DFT results

When HfPdIn2 in P4/mmm is calculated with WC, the DOS near E_F (about ±0.4 eV) is 0.426 states/eV per atom.
When AlCd₅Ir₆ in Immm, #71 is calculated with r²SCAN, the DOS near E_F (about ±0.4 eV) is 0.733 states/eV per atom, the modulus of rigidity (Hill average) is 65.07 GPa, the VRH Young's modulus is 174.2 GPa, the Poisson's ratio (Voigt–Reuss–Hill average) is 0.339, the longitudinal sound velocity v_l (polycrystalline) is 4.216 km/s and the aggregate shear-wave velocity V_S is 2.082 km/s.
When a neutral Zr vacancy (next to 3 C and 3 N) in Hf3Zr2C2N3 in Cm (30-atom cell) is calculated with PBEsol, the DOS near E_F (about ±0.4 eV) is 0.211 states/eV per atom.
When an Au(Al) center (next to 6 Al and 6 Co) in Al₅Co₂ in P6₃/mmc, #194 (1 in 20) is calculated with HSEsol (remark: doubtful: the average over energy may be far from the value at the Fermi level itself, and can even change the other way), the DOS near E_F (about ±0.4 eV) is 0.235 states/eV per atom.
We ran WC on ZrTiTa4Mo6 in C2/m (at 5 GPa) and found that its DOS near E_F (about ±0.4 eV) is 0.992 states/eV per atom.
When Sn2BiTeSe3 in C2 is calculated with PBEsol, the DOS near E_F (about ±0.4 eV) is 0.326 states/eV per atom.
We ran vdW-DF-cx on a Ga(Ge) center (next to 5 Ni and 4 Pt) in Ge₂Ni₃Pt in P4mm, #99 (12.5% Ga) and found that its DOS near E_F (about ±0.4 eV) is 0.301 states/eV per atom.
When a neutral Vac(Co) center (site 1 of 3) in Co₇V in P6̄m2, #187 (24-atom cell) is calculated with SOGGA (remark: doubtful), the DOS near E_F (about ±0.4 eV) is 1.131 states/eV per atom, the spin polarisation in the vicinity of the Fermi level is -46.61 %, the cell spin magnetic moment is 23 Bohr magnetons and the maximum atom-resolved spin moment is 1.582 Bohr magnetons.
When a Mg(Ti) center in Ga₆Ti in P6₃/mmc, #194 (1 in 6) is calculated with r2SCAN+D3(BJ)-ATM, the DOS near E_F (about ±0.4 eV) is 0.341 states/eV per atom.
We ran r²SCAN on Ag₂Ti in P4/nmm, #129 and found that its DOS near E_F (about ±0.4 eV) is 0.486 states/eV per atom.
We ran N12 on Ca substituting for La in La4Rh in I41/amd (1 in 24) and found that its DOS near E_F (about ±0.4 eV) is 1.512 states/eV per atom.
When Bi₃Ca₅O₁₂ in P6̄2m, #189 is calculated with HSE06, the DOS near E_F (about ±0.4 eV) is 0.113 states/eV per atom.
When C₃Ge₈Si₅ in R3m, #160 is calculated with PBEsol, the DOS near E_F (about ±0.4 eV) is 0.115 states/eV per atom, the modulus of rigidity (Hill average) is 60.10 GPa, the VRH Young's modulus is 148.8 GPa, the C11 is 165.5 GPa, the C12 is 54.01 GPa and the C13 is 47.40 GPa.
When a Mo(V) center in 1T-vanadium diselenide (1 in 9) is calculated with r2SCAN+D3(BJ) (remark: doubtful), the DOS near E_F (about ±0.4 eV) is 0.553 states/eV per atom, the spin polarisation in the vicinity of the Fermi level is 42.08 %, the cell spin magnetic moment is 7.452 Bohr magnetons and the maximum atom-resolved spin moment is 1.246 Bohr magnetons.
We ran PBEsol on SnGeSi4 in P-3m1 and found that its DOS near E_F (about ±0.4 eV) is 0.142 states/eV per atom.
We ran r²SCAN on an As(P) center in C₂Cr₄GeP in P6̄m2, #187 (1 in 4) and found that its DOS near E_F (about ±0.4 eV) is 0.683 states/eV per atom, its spin polarisation in the vicinity of the Fermi level is 43.29 %, its cell spin magnetic moment is 30.25 Bohr magnetons and its maximum atom-resolved spin moment is 2.099 Bohr magnetons.